DFT results

Q: What does PBEsol give for Na2 S4 Si1 Zn1 (I-4, no. 82)?
A: The total magnetization is 0.00 μB per formula unit.

Task: estimate the r²SCAN result for As1 H1 Na2 (Cmcm, no. 63).
Answer: total magnetic moment 0.00 μB/formula unit

Task: estimate the r2SCAN+rVV10 result for CsGeH3 (Cm).
Answer: total magnetic moment 0.00 μB/formula unit

Task: estimate the r²SCAN result for Ga2 Pd8 Te1 (C2/m, no. 12).
Answer: magnetic moment 0.00 μB per formula unit

Task: estimate the r2SCAN+D4 result for Sb1 Te2 (P6₃mc, no. 186).
Answer: net moment per formula unit 0.00 μB

Task: estimate the r²SCAN result for Be35 O36 Tc1 (Cm, no. 8).
Answer: magnetic moment per formula unit 0.00 μB

Q: What does HSE06+D3 give for C18 Ge1 Si17 (Pm, no. 6)?
A: The magnetic moment is 0.00 μB per formula unit.

Q: What does HSE06 give for Cs2TiAs2O6 (R-3m)?
A: The total magnetic moment is 0.00 μB per formula unit.